First-principles data

Ir3 Pt1 Si4 Zr2 [P-4m2], lattice fixed to that of Zr2PtNi3Si4 | AM05 | density of states within about 0.2 eV of the Fermi energy 0.345 states/eV per atom
La1 Mg1 Rh1 Sn2 [P4/nmm] | r2SCAN | reflectance at 450 nm 45 % | reflectance at 550 nm 51 % | reflectance at 633 nm 54 % | reflectance at 650 nm 54 %
Se2 Sn1 Sr1 [Pmc2_1] | r²SCAN+SOC | Eg (r2SCAN+SOC) 0.51 eV
Bi1 Ca2 Mg1 N1 [P4/mmm] | r2SCAN | ⟨V_Bader⟩(Ca) 13.6 Å3 | ⟨V_Bader⟩(Mg) 7.3 Å3 | ⟨V_Bader⟩(Bi) 50.0 Å3 | ⟨V_Bader⟩(N) 21.7 Å3
Co2 La2 O3 Se2 [I4/mmm] | r2SCAN | electron DOS effective mass 7.4 m0 | effective density of states in the conduction band at 300 K 5e+20 per cm³ | gap to the next-higher conduction band in the same spin channel 0.14 eV | hole effective mass mh* 19 m0 | m*_DOS,h 15 m0 | effective valence band density of states (300 K) 1.4e+21 per cm³
B2 Fe4 Sc1 [Cmmm] | r2SCAN | ρλ along the worst axis 14.5 ×10⁻¹⁶ Ω m² | spin polarization of the current 20 %
Mo5 N8 Ta2 W1 [P3m1] | MS0 (remark: doubtful: it includes the strain energy of another functional's geometry) | formation energy -0.4 eV atom⁻¹
Cu2 Hf1 La1 [P4/mmm] | PBEsol | frequency of the lowest Γ-point optical mode (negative values denote imaginary frequencies) 64.58 cm-1
In8 O8 Pt1 [Fm-3m], evaluated at temperature T = 300 K | r2SCAN | cubic anharmonic force as a percentage of the harmonic force at classical thermal displacements 18 | four-phonon share of heat-carrying phonon scattering in per cent 5 | percentage contribution of tunneling to thermal conductivity 4
Ta1 W5 [Cmmm], under an applied pressure of 6 GPa | r2SCAN | cell volume per atom 16 Å³/atom
Si6 V2 W1 [C222] | r2SCAN | Bader partial charge averaged over V sites 0.91 e | Bader partial charge averaged over W sites 0.11 e | Bader partial charge averaged over Si sites -0.32 e
F6 Fe1 K1 Sr1 [P312] | HSE06 | calculated smallest direct band-gap energy Eg,dir 5.51 eV
Be2 Cd2 S1 Te3 [Pmm2], lattice fixed to that of Be2Hg2STe3 | PET-MAD-S 1.6 (machine-learned potential) (remark: without LO-TO splitting) | highest Γ-point phonon frequency 480 cm-1
MgMoN2 [P63/mmc], +2.4% biaxial strain in the (11-20) plane, other dimensions held | PBEsol | frequency of the lowest Γ-point optical mode (negative values denote imaginary frequencies) 106.8 cm-1
ZnSeO3 (zinc selenite) [C2/m] | r²SCAN+SOC | Eg (r2SCAN+SOC) 3.43 eV
Pt1 S2 Sn1 Te2 [P3m1], (0001) biaxial strain, ε∥ = +2%, ε⊥ = 0 | HSE06+D3(BJ) | calculated energy band gap 0.0 eV
Be1 S2 Zn1 [Pmc2_1] | r2SCAN | volumetric mass density 3.405 g/cm3 | average nearest-neighbor distance ⟨dNN⟩ 2.168 Å | cell length a 3.601 Å | lattice parameter b 6.296 Å | cell parameter along the c axis 5.957 Å | min. NN distance for Zn 2.310 Å
Al1 Hf1 Ir1 Ni1(100) surface [F-43m], terminated by NiIr over HfAl and, on the other side, terminated by HfAl over NiIr | r2SCAN | mean E_surf 2.64 J m-2 | half the trace of the mean surface stress tensor (tensile positive) 3.7 N/m
Ac3 Ga5 O14 Si1 [P3] | r2SCAN | convex hull distance ΔE_hull 0.0 meV per atom | cohesive energy 5.82 eV atom⁻¹ | volumetric mass density 6.90 g/cm3 | formation energy per atom including spin-orbit coupling -2.810 eV atom⁻¹
B3 Be1 Re1 Y1 [Pbam] | HSE06 | calculated energy band gap 0.0 eV
Ho1 K3 O9 Si3 [Pmn2_1] | r2SCAN | nearest-neighbour bond length d(Si–O) 1.60 Å | nearest-neighbour bond length d(Ho–O) 2.21 Å | nearest-neighbour bond length d(K–O) 2.62 Å
Ir1 Pt1 Zn2 [P4/mmm] | r2SCAN | bulk modulus K 215 GPa
Ag1 Ge3 Ni4 Y2 [P-4m2] | r2SCAN | bare Drude plasma energy 4.36 eV | lowest principal unscreened plasma frequency 3.90 eV | lowest plasmon energy 15.15 eV | Q_LSP (−ε′/ε″) at 633 nm 0.27 | αs (opaque sample) 41 % | visible light transmittance of a 10 nm film 34 %
In2 La1 Pd1 Rh1 [P4/nmm] | r2SCAN | bare Drude plasma energy 4.02 eV | lowest principal unscreened plasma frequency 3.36 eV | lowest plasmon energy 11.14 eV | Q_LSP (−ε′/ε″) at 633 nm 0.37 | αs (opaque sample) 39 % | visible light transmittance of a 10 nm film 33 %